HSE06 run on LiTl3U3S8 [R-3m] finished: computed E_gap = 2.2 eV
r2SCAN run on hexagonal InHfSc2B4 [P-6m2, #187] finished: computed E_gap = 0.0 eV
HSE06 run on cubic OsSrCs2O6 [Fm-3m, #225] finished: computed E_gap = 2.3 eV
HSE06 run on monoclinic HfKO3(110) surface [C2/c, #15], thickness t = 7.7 Å finished: computed E_gap = 4.4 eV